First-principles data

BaSb₂N₄ (space group Pnma) | r2SCAN+rVV10 | conventional cell volume: 387.8 Å³ | number of formula units Z: 4
GeSi₇ (space group Pm) | PET-OMat-S (machine-learned potential) | unit cell volume (8 atoms): 166.1 Å³
Cu3Au-type HfPt₃ | r²SCAN | unit-cell volume: 64.32 Å³ | number of atoms in the cell: 4 | volume per atom: 16.08 Å³
FeVW6Se16 (space group Pmm2) | r2SCAN+rVV10 | cell volume V (Z = 1): 494.6 Å³
Ta₃W₄Ru (space group Pmm2) | r²SCAN | unit-cell volume (Z = 1): 132.8 Å³
Zr4TeSe3 (space group I4mm) | GGA-PBEsol | cell volume (16 atoms): 338.0 Å³
K₃AuBi₂ (space group C2/c) | r2SCAN+rVV10 | unit cell volume: 851.8 Å³ | number of formula units Z: 4 | volume per atom: 35.49 Å³
V₂S₅ (space group P2₁/m) | r2SCAN+D3(BJ) | volume of the unit cell (14 atoms): 281.1 Å³
SrGa₂Se₄ (space group I422) | r²SCAN | volume of the unit cell: 379.0 Å³ | number of formula units Z: 2
CdI2-type HfS₂ | optB88-vdW | unit cell volume (Z = 1): 66.57 Å³
Zn₉O₈(OH)F (space group P1) | HSE06+D3 | cell volume (Z = 2): 453.2 Å³
Y₃Sb₂Se (space group Immm) | r²SCAN | unit cell volume: 335.4 Å³ | number of formula units Z: 2
MoWS₃Se (space group Pm) | r2SCAN+rVV10 | volume of the unit cell: 112.4 Å³ | number of atoms in the cell: 6
CoGaGe (space group F-43m) | rSCAN | unit-cell volume: 174.1 Å³ | number of atoms in the cell: 12
Mg3GaC (space group Pm-3m) | HSE | unit-cell volume (Z = 1): 84.76 Å³ | volume per atom: 16.95 Å³
ZrCuAl (space group R-3m) | r²SCAN | unit cell volume (hexagonal axes, 54 atoms): 882.9 Å³
Li₄H₃O₃Cl (space group P2₁/m) | GGA-PBE | volume of the unit cell (22 atoms): 251.1 Å³
Nd2BC (space group C2/m) | rev-vdW-DF2 | unit cell volume (Z = 4): 340.0 Å³ | volume per atom: 21.25 Å³
Ga4GeSb2Te (space group I-42m) | r2SCAN+rVV10 | unit-cell volume: 437.0 Å³ | number of atoms in the cell: 16
AlAs (space group Cmc2₁) | PET-OMat-S (machine-learned potential) | unit cell volume: 188.4 Å³ | number of formula units Z: 4
Ba₈SrMg₂ (space group C2/m) | r²SCAN | unit cell volume (Z = 2): 1231 Å³
Al₅As₃Sb₂ (space group R3m) | HSE | unit cell volume (hexagonal axes): 762.4 Å³ | number of atoms in the cell: 30
PbZnF₄ (space group Cmc2₁) | PET-MAD-S 1.6 (machine-learned potential) | cell volume V (24 atoms): 335.3 Å³
Ag16In16TeSe16S15 (space group P1) | HSEsol | unit-cell volume (64 atoms): 1643 Å³